{"compound": "Cu2CdSnS2Se2", "space_group": "Fmm2", "method": "PET-MAD-S 1.6 (machine-learned potential)", "unit cell volume [Å³]": 730.9, "number of atoms in the cell": 32, "volume per atom [Å³]": 22.84}
{"compound": "Ba3GeAlSn2", "space_group": "Imm2", "method": "r2SCAN", "unit cell volume (Z = 2) [Å³]": 491.1}
{"compound": "SiSn", "space_group": "P63mc", "method": "r²SCANh", "unit cell volume (16 atoms) [Å³]": 432.1}
{"compound": "MnFe3Au2C2", "space_group": "Pm", "method": "PBEsol", "unit cell volume [Å³]": 90.16, "number of atoms in the cell": 8}
{"compound": "Tl3Ce2CrSe6", "space_group": "C2/m", "method": "r²SCAN+rVV10", "unit cell volume [Å³]": 677.8, "number of formula units Z": 2}
{"compound": "Ba3ThSe7", "space_group": "Imm2", "method": "r²SCANh", "unit cell volume [Å³]": 705.8, "number of atoms in the cell": 22, "volume per atom [Å³]": 32.08}
{"compound": "TiTa2Mo6", "space_group": "P-31m", "method": "PBEsol", "unit cell volume [Å³]": 141.9, "number of formula units Z": 1, "volume per atom [Å³]": 15.77}
{"compound": "Pt2B", "space_group": "P63/mmc", "method": "SCAN", "unit cell volume [Å³]": 74.62, "number of atoms in the cell": 6}